At the r2SCAN level, LiIO2F2 [Pnna] (window: 120 400) shows a Raman shift of the strongest line from 120 to 400 cm⁻¹ of 397 1/cm, a Raman efficiency of the most intense line between 120 and 400 cm⁻¹ of 56.1 10⁻⁹ per cm and steradian, a differential Raman cross-section per unit volume summed over all non-LO lines between 120 and 400 cm⁻¹ of 211.2 10⁻⁹ per cm and steradian, an area of the dominant Raman band in the 120–400 cm⁻¹ window normalised to the whole-spectrum area of 5 % and a maximum phonon frequency ω_max at the Gamma point (no NAC) of 867 1/cm.